Calculated properties

half-Heusler ScPtBi, at a temperature of 300 K
functional: r2SCAN
cubic forces at classical thermal displacements percent of harmonic: 17
four phonon percent of heat carrying phonons scattering: 8
tunnelling percent of conductivity: 0.00

YScTeO6 (P-31c), at 600 K
functional: r2SCAN
cubic forces at classical thermal displacements percent of harmonic: 19
four phonon percent of heat carrying phonons scattering: 6
tunnelling percent of conductivity: 10

NbOBr$_{2}$ (niobium oxydibromide) (C2, #5), at a temperature of 600 K
functional: r2SCAN+rVV10
cubic forces at classical thermal displacements percent of harmonic: 25
four phonon percent of heat carrying phonons scattering: 22
tunnelling percent of conductivity: 6

Ti$_{2}$Ag (I4/mmm, #139), at a temperature of 300 K
functional: r2SCAN
cubic forces at classical thermal displacements percent of harmonic: 14
four phonon percent of heat carrying phonons scattering: 9
tunnelling percent of conductivity: 1

Ba$_{2}$GdInSe$_{5}$ (Cmc2$_{1}$, #36), at a temperature of 600 K
functional: r2SCAN+rVV10
cubic forces at classical thermal displacements percent of harmonic: 28
four phonon percent of heat carrying phonons scattering: 12
tunnelling percent of conductivity: 17

SrCa3O4 (Pm-3m), at 300 K
functional: r2SCAN
cubic forces at classical thermal displacements percent of harmonic: 14
four phonon percent of heat carrying phonons scattering: 9
tunnelling percent of conductivity: 3

CsLaCdTe$_{3}$ (Cmcm, #63), at a temperature of 300 K
functional: r2SCAN+rVV10
cubic forces at classical thermal displacements percent of harmonic: 22
four phonon percent of heat carrying phonons scattering: 14
tunnelling percent of conductivity: 9

Mg$_{6}$Sn$_{2}$Si (Immm, #71), at a temperature of 300 K
functional: r2SCAN
cubic forces at classical thermal displacements percent of harmonic: 21
four phonon percent of heat carrying phonons scattering: 5
tunnelling percent of conductivity: 4

CaAlH$_{5}$ (calcium pentahydridoaluminate) (P2$_{1}$/c, #14), at a temperature of 300 K
functional: r2SCAN
cubic forces at classical thermal displacements percent of harmonic: 18
four phonon percent of heat carrying phonons scattering: 6
tunnelling percent of conductivity: 8

BaTi$_{2}$O$_{5}$ (BT2) (Pnma, #62), at a temperature of 600 K
functional: r2SCAN
cubic forces at classical thermal displacements percent of harmonic: 20
four phonon percent of heat carrying phonons scattering: 10
tunnelling percent of conductivity: 32

Bi2FeSnO6 (P21/c), at 300 K
functional: r2SCAN+U
cubic forces at classical thermal displacements percent of harmonic: 16
four phonon percent of heat carrying phonons scattering: 24
tunnelling percent of conductivity: 30

Mn3WO6 (R-3), at 300 K
functional: r2SCAN+U
cubic forces at classical thermal displacements percent of harmonic: 17
four phonon percent of heat carrying phonons scattering: 11
tunnelling percent of conductivity: 33

zircon-type ytterbium orthoarsenate, at a temperature of 300 K
functional: r2SCAN
cubic forces at classical thermal displacements percent of harmonic: 14
four phonon percent of heat carrying phonons scattering: 6
tunnelling percent of conductivity: 4

HoAgTe$_{2}$ (P$\bar{4}$2$_{1}$m, #113), at a temperature of 300 K
functional: r2SCAN+rVV10
cubic forces at classical thermal displacements percent of harmonic: 23
four phonon percent of heat carrying phonons scattering: 13
tunnelling percent of conductivity: 12

Sr4FeRuO8 (Cmmm), at 300 K
functional: r2SCAN+U
cubic forces at classical thermal displacements percent of harmonic: 15
four phonon percent of heat carrying phonons scattering: 13
tunnelling percent of conductivity: 11

CoGeTe$_{3}$ (R$\bar{3}$, #148), at a temperature of 600 K
functional: r2SCAN+rVV10
cubic forces at classical thermal displacements percent of harmonic: 22
four phonon percent of heat carrying phonons scattering: 13
tunnelling percent of conductivity: 2

ScVSbO$_{6}$ (C2/c, #15), at a temperature of 300 K
functional: r2SCAN+U
cubic forces at classical thermal displacements percent of harmonic: 14
four phonon percent of heat carrying phonons scattering: 3
tunnelling percent of conductivity: 7

AgZn3(CO3)4 (C2), at 300 K
functional: r2SCAN
cubic forces at classical thermal displacements percent of harmonic: 13
four phonon percent of heat carrying phonons scattering: 10
tunnelling percent of conductivity: 21

Ag$_{2}$Nb$_{4}$O$_{11}$ (Cc, #9), at a temperature of 300 K
functional: r2SCAN
cubic forces at classical thermal displacements percent of harmonic: 14
four phonon percent of heat carrying phonons scattering: 15
tunnelling percent of conductivity: 67

EuI$_{2}$ (europous iodide) (Pbca, #61), at a temperature of 300 K
functional: r2SCAN+rVV10
cubic forces at classical thermal displacements percent of harmonic: 25
four phonon percent of heat carrying phonons scattering: 9
tunnelling percent of conductivity: 25

Ag$_{2}$GaBS$_{4}$ (I$\bar{4}$, #82), at a temperature of 300 K
functional: r2SCAN
cubic forces at classical thermal displacements percent of harmonic: 19
four phonon percent of heat carrying phonons scattering: 29
tunnelling percent of conductivity: 15

YSiTe$_{3}$ (P$\bar{3}$1m, #162), at a temperature of 600 K
functional: r2SCAN+rVV10
cubic forces at classical thermal displacements percent of harmonic: 26
four phonon percent of heat carrying phonons scattering: 14
tunnelling percent of conductivity: 6

Cu$_{2}$Al$_{2}$TeSe$_{3}$ (C2, #5), at a temperature of 600 K
functional: r2SCAN
cubic forces at classical thermal displacements percent of harmonic: 28
four phonon percent of heat carrying phonons scattering: 23
tunnelling percent of conductivity: 6

orthorhombic YTiO$_{3}$, at a temperature of 300 K
functional: r2SCAN+U
cubic forces at classical thermal displacements percent of harmonic: 14
four phonon percent of heat carrying phonons scattering: 6
tunnelling percent of conductivity: 9

YMgGaS$_{4}$ (Imma, #74), at a temperature of 300 K
functional: r2SCAN
cubic forces at classical thermal displacements percent of harmonic: 20
four phonon percent of heat carrying phonons scattering: 7
tunnelling percent of conductivity: 5

BaMg$_{3}$(P$_{2}$O$_{7}$)$_{2}$ (P2$_{1}$/c, #14), at a temperature of 300 K
functional: r2SCAN
cubic forces at classical thermal displacements percent of harmonic: 13
four phonon percent of heat carrying phonons scattering: 5
tunnelling percent of conductivity: 15

CaMg$_{2}$Al$_{2}$N$_{4}$ (Cm, #8), at a temperature of 300 K
functional: r2SCAN
cubic forces at classical thermal displacements percent of harmonic: 14
four phonon percent of heat carrying phonons scattering: 8
tunnelling percent of conductivity: 2

Ag$_{2}$MgMnO$_{4}$ (P2/m, #10), at a temperature of 300 K
functional: r2SCAN+U
cubic forces at classical thermal displacements percent of harmonic: 16
four phonon percent of heat carrying phonons scattering: 18
tunnelling percent of conductivity: 1

La$_{4}$MnSi$_{3}$O$_{13}$ (P6$_{3}$, #173), at a temperature of 300 K
functional: r2SCAN+U
cubic forces at classical thermal displacements percent of harmonic: 14
four phonon percent of heat carrying phonons scattering: 7
tunnelling percent of conductivity: 28

PdSeO$_{4}$ (palladium(II) selenate) (C2/c, #15), at a temperature of 300 K
functional: r2SCAN
cubic forces at classical thermal displacements percent of harmonic: 17
four phonon percent of heat carrying phonons scattering: 32
tunnelling percent of conductivity: 6

BaGe$_{2}$P$_{2}$ (P4$_{2}$mc, #105), at a temperature of 600 K
functional: r2SCAN
cubic forces at classical thermal displacements percent of harmonic: 26
four phonon percent of heat carrying phonons scattering: 15
tunnelling percent of conductivity: 16